{"compound": "NbCr2Al", "space_group": "No. 131", "method": "DFT (PBEsol)", "unit-cell volume [Å³]": 109.1, "number of formula units Z": 2}
{"compound": "Ru3S", "space_group": "No. 129", "method": "r²SCAN+rVV10", "volume of the conventional unit cell [Å³]": 127.1, "number of atoms in the cell": 8}
{"compound": "Zr2S3Se", "space_group": "No. 156", "method": "rev-vdW-DF2", "unit cell volume [Å³]": 281.1, "number of formula units Z": 2, "volume per atom [Å³]": 23.42}
{"compound": "YCu5", "space_group": "No. 216", "method": "DFT (PBEsol)", "volume of the conventional unit cell [Å³]": 332.9, "number of atoms in the cell": 24}
{"compound": "LiAgSe", "space_group": "P4/nmm", "method": "DFT (r2SCAN)", "unit cell volume (6 atoms) [Å³]": 117.7}
{"compound": "Sm4PtCd", "space_group": "No. 216", "method": "DFT (r2SCAN)", "cell volume (96 atoms) [Å³]": 2702}
{"compound": "Sc2SeTe2", "space_group": "No. 166", "method": "rev-vdW-DF2", "volume of the conventional unit cell (hexagonal axes) [Å³]": 403.9, "number of atoms in the cell": 15, "volume per atom [Å³]": 26.93}
{"compound": "TaV2WTe8", "space_group": "No. 44", "method": "rVV10", "volume of the conventional unit cell [Å³]": 645.3, "number of formula units Z": 2, "volume per atom [Å³]": 26.89}
{"compound": "Ag3NbS4", "space_group": "No. 215", "method": "r²SCAN+rVV10", "cell volume [Å³]": 214.7, "number of atoms in the cell": 8}
{"compound": "RaCrN2", "space_group": "No. 64", "method": "DFT (r2SCAN)", "cell volume (Z = 8) [Å³]": 549.4, "volume per atom [Å³]": 17.17}
{"compound": "SrPbTiSnO6", "space_group": "No. 216", "method": "revPBE", "unit-cell volume (Z = 4) [Å³]": 539.3, "volume per atom [Å³]": 13.48}
{"compound": "BaSrAg2Au2Sn2Se8", "space_group": "P2", "method": "PET-OMat-S (machine-learned potential)", "volume of the unit cell [Å³]": 469.1, "number of atoms in the cell": 16}